When Ca3NaO6Ru [R-3c] is calculated with HSE06 with independent particles, at long wavelengths, the static-limit birefringence Δn(0) at the HSE06 independent-particle level is 0.028 and the HSE06 independent-particle refractive index in the long-wavelength limit is 2.09.
We ran HSE06 with independent particles, at long wavelengths on AgF6Ti [P-1] and found that its static-limit birefringence Δn(0) at the HSE06 independent-particle level is 0.080 and its HSE06 independent-particle refractive index in the long-wavelength limit is 1.57.